Computed values

Ba3NiO4 (P4/mbm) / r²SCAN+U / density: 6.16 g/cc / energy relative to the most stable decomposition products: 194 meV per atom
hexagonal lutetium(III) hydroxide (Lu(OH)<sub>3</sub>) (P6<sub>3</sub>, hexagonal) / r²SCAN+D4 / density: 5.67 g/cc